rhombohedral MgTe5Zn4 [R3m, no. 160], light: 520, lifetime: 1, gap: HSE06, bands: semilocal
functional: AMSET (on r²SCAN's bands)
electron drift mobility in the PV cell: 570.9 cm2/V·s
hole mobility μ_p in the solar cell: 68.8 cm2/V·s